- rhombohedral Sr<sub>2</sub>RuGa (R3m, #160): PBEsol+DMFT Sommerfeld parameter γ 10.932 mJ/(mol K²)
- rhombohedral Ni<sub>4</sub>Zn (R-3m, #166), (10-11) surface, d<sub>slab</sub> = 6.5 Å: PBEsol+DMFT Sommerfeld parameter γ 114.85 mJ/(mol K²)
- trigonal Cu<sub>2</sub>Co (P-3m1, #164): PBEsol+DMFT Sommerfeld parameter γ 48.84 mJ/(mol K²)
- tetragonal CaCuO<sub>2</sub> (P4/mmm, #123): PBEsol+DMFT Sommerfeld parameter γ 3.816 mJ/(mol K²)
- tetragonal ZnOsPd<sub>6</sub> (P4/mmm, #123): PBEsol+DMFT Sommerfeld parameter γ 16.696 mJ/(mol K²)
- orthorhombic MgNi<sub>5</sub> (Cmmm, #65), (010) surface, d<sub>slab</sub> = 10.7 Å: PBEsol+DMFT Sommerfeld parameter γ 119.64 mJ/(mol K²)
- hexagonal Y<sub>3</sub>Ni<sub>2</sub>AuIn<sub>3</sub> (P-62m, #189): PBEsol+DMFT Sommerfeld parameter γ 14.958 mJ/(mol K²)
- hexagonal FeCo<sub>3</sub> (P6<sub>3</sub>/mmc, #194): PBEsol+DMFT Sommerfeld parameter γ 63.64 mJ/(mol K²)
- cubic Ni<sub>6</sub>SiGe (Fm-3m, #225): PBEsol+DMFT Sommerfeld parameter γ 14.560 mJ/(mol K²)
- orthorhombic CuCoSnTe<sub>4</sub> (Imma, #74): PBEsol+DMFT Sommerfeld parameter γ 8.680 mJ/(mol K²)
- orthorhombic Ru<sub>2</sub>Ni (Cmcm, #63), (001) surface, d<sub>slab</sub> = 6.3 Å: PBEsol+DMFT Sommerfeld parameter γ 13.731 mJ/(mol K²)
- YRh3B2 (P6/mmm): PBEsol+DMFT Sommerfeld parameter γ 5.700 mJ/(mol K²)
- trigonal Mn<sub>6</sub>CN<sub>2</sub> (P-31m, #162), at 15 gigapascals: PBEsol+DMFT Sommerfeld parameter γ 92.97 mJ/(mol K²)
- MgZrNi2 (P4/mmm), P4/mmm order with 33% unlike pairs: PBEsol+DMFT Sommerfeld parameter γ 7.352 mJ/(mol K²)
- tetragonal Co<sub>4</sub>Al<sub>3</sub> (I4/mmm, #139): PBEsol+DMFT Sommerfeld parameter γ 96.25 mJ/(mol K²)
- rhombohedral Ti<sub>3</sub>C<sub>2</sub> (R-3c, #167): PBEsol+DMFT Sommerfeld parameter γ 8.685 mJ/(mol K²)